DFT results

I4/mmm indium(110) on Fm-3m ThGe(100) by r²SCAN+rVV10 => ideal work of separation 1.40 J/m², smallest cross-interface atomic separation 2.91 Å, contact potential 0.249 eV
Fm-3m Co(111) on Fm-3m Al(111) by r²SCAN+rVV10 => ideal work of separation 3.66 J/m², smallest cross-interface atomic separation 2.29 Å, contact potential 1.16 eV
Fm-3m sodium chloride (110) on Pnma cesium lead bromide (010), coincidence cell 2 by r²SCAN+rVV10 => ideal work of separation 0.419 J/m², smallest cross-interface atomic separation 2.71 Å, interface dipole Δ -0.580 eV
Pna2<sub>1</sub> zinc silicon nitride (100) on Pmn2<sub>1</sub> Cu<sub>3</sub>AsS<sub>4</sub>(110) by r²SCAN+rVV10 => ideal work of separation 1.36 J/m², smallest cross-interface atomic separation 1.73 Å, interface dipole Δ 0.539 eV